First-principles data

| Formula | Space group | System | Theory | Remark | Result |
|---|---|---|---|---|---|
| bradleyite (Na3Mg(CO3)(PO4)) | - | conduction-band electrons | r²SCAN+SOC | - | Seebeck coefficient (1e+18 cm⁻³ doping, 600 K) -519 μV K⁻¹; Seebeck coefficient (1e+19 cm⁻³ doping, 600 K) -323 μV K⁻¹; Seebeck coefficient (1e+20 cm⁻³ doping, 600 K) -143 μV K⁻¹ |
| arcanite (K2SO4) | - | holes | HSE06+SOC | The holes are so heavy that they may hop rather than move in bands, which the calculation assumes | Seebeck coefficient (1e+18 cm⁻³ doping, 600 K) 842 μV K⁻¹; Seebeck coefficient (1e+19 cm⁻³ doping, 600 K) 644 μV K⁻¹; Seebeck coefficient (1e+20 cm⁻³ doping, 600 K) 446 μV K⁻¹; Seebeck coefficient (1e+21 cm⁻³ doping, 600 K) 252 μV K⁻¹ |
| TiO(SO4) | Pnma | conduction-band electrons | r²SCAN+SOC | - | Seebeck coefficient (1e+18 cm⁻³ doping, 600 K) -732 μV K⁻¹; Seebeck coefficient (1e+19 cm⁻³ doping, 600 K) -533 μV K⁻¹; Seebeck coefficient (1e+20 cm⁻³ doping, 600 K) -334 μV K⁻¹; Seebeck coefficient (1e+21 cm⁻³ doping, 600 K) -127 μV K⁻¹ |
| rhombohedral Sb2Te3 | R-3m | electrons | HSE06+SOC | - | Seebeck coefficient (1e+19 cm⁻³ doping, 600 K) -166 μV K⁻¹; Seebeck coefficient (1e+20 cm⁻³ doping, 600 K) -103 μV K⁻¹ |
| rock salt AgBr | - | holes | HSE06+SOC | - | Seebeck coefficient (1e+18 cm⁻³ doping, 600 K) 748 μV K⁻¹; Seebeck coefficient (1e+19 cm⁻³ doping, 600 K) 550 μV K⁻¹; Seebeck coefficient (1e+20 cm⁻³ doping, 600 K) 358 μV K⁻¹; Seebeck coefficient (1e+21 cm⁻³ doping, 600 K) 190 μV K⁻¹ |
| NaYMgWO6 | P21 | holes | r²SCAN+SOC | The holes are so heavy that they may hop rather than move in bands, which the calculation assumes | Seebeck coefficient (1e+18 cm⁻³ doping, 600 K) 837 μV K⁻¹; Seebeck coefficient (1e+19 cm⁻³ doping, 600 K) 639 μV K⁻¹; Seebeck coefficient (1e+20 cm⁻³ doping, 600 K) 440 μV K⁻¹; Seebeck coefficient (1e+21 cm⁻³ doping, 600 K) 243 μV K⁻¹ |
| BaMg2Sn2 | P4/nmm | holes | HSE06+SOC | - | Seebeck coefficient (1e+20 cm⁻³ doping, 600 K) 2 μV K⁻¹; Seebeck coefficient (1e+21 cm⁻³ doping, 600 K) -27 μV K⁻¹ |
| Cu2SiSe3 | Cc | electrons | r²SCAN+SOC | The undoped crystal's own electrons and holes change the coefficient by 10 μV/K or more up to 10¹⁸ per cm³ at 900 K, and the second set's often at heavier doping and lower temperature too. Those values hang on the gap, and on giving electrons and holes the same relaxation time. r2SCAN usually makes a gap too narrow. HSE06 gives these bands a gap of 1.37 eV | Seebeck coefficient (1e+18 cm⁻³ doping, 600 K) -342 μV K⁻¹; Seebeck coefficient (1e+19 cm⁻³ doping, 600 K) -170 μV K⁻¹; Seebeck coefficient (1e+20 cm⁻³ doping, 600 K) -103 μV K⁻¹ |
| BaSn3Te4 | Cmmm | electrons | r²SCAN+SOC | The undoped crystal's own electrons and holes change the coefficient by 10 μV/K or more up to 10¹⁸ per cm³ at 600 K and up to 10¹⁹ at 900 K, and the second set's often at heavier doping and lower temperature too. Those values hang on the gap, and on giving electrons and holes the same relaxation time. r2SCAN usually makes a gap too narrow. HSE06 gives these bands a gap of 0.41 eV | Seebeck coefficient (1e+18 cm⁻³ doping, 600 K) -269 μV K⁻¹; Seebeck coefficient (1e+19 cm⁻³ doping, 600 K) -230 μV K⁻¹; Seebeck coefficient (1e+20 cm⁻³ doping, 600 K) -136 μV K⁻¹ |
| Zn4O3S | I-42m | conduction-band electrons | r²SCAN+SOC | - | Seebeck coefficient (1e+18 cm⁻³ doping, 600 K) -370 μV K⁻¹; Seebeck coefficient (1e+19 cm⁻³ doping, 600 K) -184 μV K⁻¹; Seebeck coefficient (1e+20 cm⁻³ doping, 600 K) -60 μV K⁻¹ |
| AgZn2AlTe4 | I-42m | conduction-band electrons | HSE06+SOC | - | Seebeck coefficient (1e+18 cm⁻³ doping, 600 K) -335 μV K⁻¹; Seebeck coefficient (1e+19 cm⁻³ doping, 600 K) -160 μV K⁻¹; Seebeck coefficient (1e+20 cm⁻³ doping, 600 K) -94 μV K⁻¹ |
| SmOF | R-3m | electrons | r²SCAN+SOC | - | Seebeck coefficient (1e+18 cm⁻³ doping, 600 K) -712 μV K⁻¹; Seebeck coefficient (1e+19 cm⁻³ doping, 600 K) -513 μV K⁻¹; Seebeck coefficient (1e+20 cm⁻³ doping, 600 K) -315 μV K⁻¹; Seebeck coefficient (1e+21 cm⁻³ doping, 600 K) -121 μV K⁻¹ |
| Ca2GeO4 | Fddd | conduction-band electrons | r²SCAN+SOC | - | Seebeck coefficient (1e+18 cm⁻³ doping, 600 K) -477 μV K⁻¹; Seebeck coefficient (1e+19 cm⁻³ doping, 600 K) -282 μV K⁻¹; Seebeck coefficient (1e+20 cm⁻³ doping, 600 K) -113 μV K⁻¹ |
| K2TeCl6 | P21/c | conduction-band electrons | HSE06+SOC | - | Seebeck coefficient (1e+18 cm⁻³ doping, 600 K) -672 μV K⁻¹; Seebeck coefficient (1e+19 cm⁻³ doping, 600 K) -475 μV K⁻¹; Seebeck coefficient (1e+20 cm⁻³ doping, 600 K) -281 μV K⁻¹; Seebeck coefficient (1e+21 cm⁻³ doping, 600 K) -103 μV K⁻¹ |
| CoP3 skutterudite | - | holes | HSE06+SOC | - | Seebeck coefficient (1e+18 cm⁻³ doping, 600 K) 96 μV K⁻¹; Seebeck coefficient (1e+19 cm⁻³ doping, 600 K) 153 μV K⁻¹; Seebeck coefficient (1e+20 cm⁻³ doping, 600 K) 54 μV K⁻¹ |
| LaSnF7 | P21/c | electrons | r²SCAN+SOC | - | Seebeck coefficient (1e+18 cm⁻³ doping, 600 K) -573 μV K⁻¹; Seebeck coefficient (1e+19 cm⁻³ doping, 600 K) -375 μV K⁻¹; Seebeck coefficient (1e+20 cm⁻³ doping, 600 K) -186 μV K⁻¹ |
| BaGeOF4 | Pbcm | holes | r²SCAN+SOC | - | Seebeck coefficient (1e+18 cm⁻³ doping, 600 K) 750 μV K⁻¹; Seebeck coefficient (1e+19 cm⁻³ doping, 600 K) 551 μV K⁻¹; Seebeck coefficient (1e+20 cm⁻³ doping, 600 K) 352 μV K⁻¹; Seebeck coefficient (1e+21 cm⁻³ doping, 600 K) 146 μV K⁻¹ |
| InVO4 | I41/amd | conduction-band electrons | HSE06+SOC | - | Seebeck coefficient (1e+18 cm⁻³ doping, 600 K) -754 μV K⁻¹; Seebeck coefficient (1e+19 cm⁻³ doping, 600 K) -556 μV K⁻¹; Seebeck coefficient (1e+20 cm⁻³ doping, 600 K) -358 μV K⁻¹; Seebeck coefficient (1e+21 cm⁻³ doping, 600 K) -166 μV K⁻¹ |
| CaTiWO6 | P-31c | holes | r²SCAN+SOC | - | Seebeck coefficient (1e+18 cm⁻³ doping, 600 K) 813 μV K⁻¹; Seebeck coefficient (1e+19 cm⁻³ doping, 600 K) 615 μV K⁻¹; Seebeck coefficient (1e+20 cm⁻³ doping, 600 K) 416 μV K⁻¹; Seebeck coefficient (1e+21 cm⁻³ doping, 600 K) 220 μV K⁻¹ |
| ZnAl2SeS3 | P1 | conduction-band electrons | HSE06+SOC | - | Seebeck coefficient (1e+18 cm⁻³ doping, 600 K) -510 μV K⁻¹; Seebeck coefficient (1e+19 cm⁻³ doping, 600 K) -320 μV K⁻¹; Seebeck coefficient (1e+20 cm⁻³ doping, 600 K) -170 μV K⁻¹; Seebeck coefficient (1e+21 cm⁻³ doping, 600 K) -66 μV K⁻¹ |
| Ba3GeS5 | Pnma | holes | HSE06+SOC | - | Seebeck coefficient (1e+18 cm⁻³ doping, 600 K) 712 μV K⁻¹; Seebeck coefficient (1e+19 cm⁻³ doping, 600 K) 514 μV K⁻¹; Seebeck coefficient (1e+20 cm⁻³ doping, 600 K) 318 μV K⁻¹; Seebeck coefficient (1e+21 cm⁻³ doping, 600 K) 132 μV K⁻¹ |
| As2Se3 | C2/m | electrons | r²SCAN+SOC | The undoped crystal's own electrons and holes change the coefficient by 10 μV/K or more up to 10¹⁹ per cm³ at 900 K, and the second set's often at heavier doping and lower temperature too. Those values hang on the gap, and on giving electrons and holes the same relaxation time. r2SCAN usually makes a gap too narrow. HSE06 gives these bands a gap of 1.03 eV | Seebeck coefficient (1e+18 cm⁻³ doping, 600 K) -532 μV K⁻¹; Seebeck coefficient (1e+19 cm⁻³ doping, 600 K) -341 μV K⁻¹; Seebeck coefficient (1e+20 cm⁻³ doping, 600 K) -164 μV K⁻¹; Seebeck coefficient (1e+21 cm⁻³ doping, 600 K) -69 μV K⁻¹ |
| YCuSeS | P3m1 | conduction-band electrons | HSE06+SOC | - | Seebeck coefficient (1e+18 cm⁻³ doping, 600 K) -748 μV K⁻¹; Seebeck coefficient (1e+19 cm⁻³ doping, 600 K) -550 μV K⁻¹; Seebeck coefficient (1e+20 cm⁻³ doping, 600 K) -352 μV K⁻¹; Seebeck coefficient (1e+21 cm⁻³ doping, 600 K) -157 μV K⁻¹ |
| LiSbO3 | Pnna | holes | r²SCAN+SOC | - | Seebeck coefficient (1e+18 cm⁻³ doping, 600 K) 736 μV K⁻¹; Seebeck coefficient (1e+19 cm⁻³ doping, 600 K) 538 μV K⁻¹; Seebeck coefficient (1e+20 cm⁻³ doping, 600 K) 341 μV K⁻¹; Seebeck coefficient (1e+21 cm⁻³ doping, 600 K) 156 μV K⁻¹ |